At the r2SCAN+rVV10 level, La4SiTe3 in I4/mmm shows a L* (CIELAB colour) of 61, a CIELAB red-green coordinate a* of -1, a b* of 4 and a C*ab of 4.
At the r2SCAN level, HfCoIrGa in F-43m shows an average volume of hafnium atoms by Bader partitioning of 12.0 Å³, an average volume of cobalt atoms by Bader partitioning of 13.1 Å³, an average volume of iridium atoms by Bader partitioning of 21.6 Å³ and an average volume of gallium atoms by Bader partitioning of 12.6 Å³.
According to r2SCAN, Y2WO10Te2 in C2/c has an average partial charge on yttrium by Bader partitioning of 2.33 e, an average partial charge on tungsten by Bader partitioning of 3.07 e, an average partial charge on tellurium by Bader partitioning of 2.39 e and an average partial charge on oxygen by Bader partitioning of -1.25 e.
According to HSE06, CaNi2V2O18P4 in Pmc21 has a computed band gap Eg of 2.32 eV.
According to r2SCAN, BaNiSn in P21/c has a Ba 5d projected DOS at the Fermi level (states/eV per Ba atom) of 0.22, a Ni 3d projected DOS at the Fermi level (states/eV per Ni atom) of 0.29, a Sn 5s projected DOS at the Fermi level (states/eV per Sn atom) of 0.015 and a Sn 5p projected DOS at the Fermi level (states/eV per Sn atom) of 0.34.
At the r2SCAN+rVV10 level, TcCd2I8 in C2/m shows a computed min. direct gap of 0.87 eV and a computed band gap including spin-orbit coupling of 0.55 eV.
According to r2SCAN and r2SCAN+rVV10, ZnIn2SeS3 in P1 (remark: signs depend on the cell's orientation) has a r42 of 0.08 pm/V, a r31 of 0.07 pm/V, a r12 of -0.05 pm/V, a r33 of 0.03 pm/V, a r53 of -0.02 pm/V and a r51 of 0.01 pm/V.
According to r2SCAN, Al3FeHf2 in R-3m has a density of states at the Fermi level with spin-orbit coupling of 0.65 per eV per atom and a SOC-corrected cohesive energy of 5.03 eV atom⁻¹.